First-principles data

At the SCAN0 level, Sr2AlVO6 in Fm-3m shows a conventional cell volume of 427.6 Å³, a number of atoms in the cell of 40 and a volume per atom of 10.69 Å³.
According to r2SCAN+rVV10, TlCdBr3 in Pnma has a conventional cell volume (Z = 4) of 588.8 Å³.
At the r2SCAN+D4 level, LiOH·3H2O in P1 shows a conventional cell volume of 80.88 Å³, a number of atoms in the cell of 12 and a volume per atom of 6.740 Å³.
According to DFT-HSE06, SiSSe in Cc has a conventional cell volume of 296.3 Å³ and a number of atoms in the cell of 12.
According to WC, Pb5S3Se2 in R-3m has a conventional cell volume (hexagonal axes) of 815.4 Å³, a number of formula units Z of 3 and a volume per atom of 27.18 Å³.
According to DFT-r2SCAN, Sn3SiGe4 in Cm has a conventional cell volume of 431.8 Å³ and a number of formula units Z of 2.
At the DFT-HSE06 level, YAl3O6 in R3 shows a conventional cell volume (hexagonal axes) of 286.9 Å³ and a number of formula units Z of 3.
According to MACE-MPA-0 (machine-learned potential), GeSc2SeTe3 in Imm2 has a conventional cell volume (Z = 2) of 401.0 Å³.
At the PET-OMAD-S+D3(BJ) (machine-learned potential) level, 6H-cadmium diiodide in P3m1 shows a conventional cell volume of 290.7 Å³ and a number of formula units Z of 3.
According to DFT-r2SCAN, Pd6BiAs in R-3m has a conventional cell volume (hexagonal axes) of 393.8 Å³, a number of formula units Z of 3 and a volume per atom of 16.41 Å³.
At the r2SCAN+rVV10 level, CdInPSe4 in I-4 shows a conventional cell volume of 369.7 Å³ and a number of formula units Z of 2.
At the r2SCAN0 level, CaO2 in Cmcm shows a conventional cell volume of 166.7 Å³ and a number of atoms in the cell of 12.